DFT results

SrCa3Al2Ge2O12 (space group R3m) was studied in r2SCAN+rVV10, where its Drude plasma frequency for E ∥ a equals 2.39 eV, its plasma energy along the b direction equals 2.39 eV, its ω_p,c equals 2.29 eV and its maximum directional plasma frequency ω_p,max equals 2.39 eV.